- Ag3AsO4 (P-43n): r2SCAN + spin-orbit coupling (remark: The undoped crystal's own electrons and holes change the coefficient by 10 μV/K or more up to 10²⁰ per cm³ at 300 K, up to 10²⁰ at 600 K and up to 10²¹ at 900 K, and the second set's often at heavier doping and lower temperature too. Those values, of which some even have their sign reversed, hang on the gap, and on giving electrons and holes the same relaxation time. r2SCAN usually makes a gap too narrow. HSE06 gives these bands a gap of 1.23 eV) undoped Seebeck coefficient (300 K) -94 μV/K, undoped Seebeck coefficient (600 K) -82 μV/K, undoped Seebeck coefficient (900 K) -88 μV/K
- Sc3AsTe3 (P2_1/m): r2SCAN + spin-orbit coupling (remark: The undoped crystal's own electrons and holes change the coefficient by 10 μV/K or more up to 10²⁰ per cm³ at 300 K, up to 10²¹ at 600 K and up to 10²¹ at 900 K, and the second set's often at heavier doping and lower temperature too. Those values, of which some even have their sign reversed, hang on the overlap, and on giving electrons and holes the same relaxation time. r2SCAN can close a real gap) undoped Seebeck coefficient (300 K) -7 μV/K, undoped Seebeck coefficient (600 K) -16 μV/K, undoped Seebeck coefficient (900 K) -22 μV/K